{"compound": "monoclinic Ta3InO9", "space_group": "No. 11", "method": "r2SCAN shifted to the HSE06 gap", "lowest photon energy with direct absorption coefficient α_dir ≥ 1 μm⁻¹ [eV]": 4.85, "computed offset of the absorption onset above the band gap [eV]": 0.35, "lowest photon energy with direct absorption coefficient α_dir ≥ 10 μm⁻¹ [eV]": 5.07, "direct-transition absorption coefficient α(589 nm) [per μm]": 0.00, "ideal solar cell efficiency for a 0.5 μm thick absorber with direct absorption only [%]": 0.0}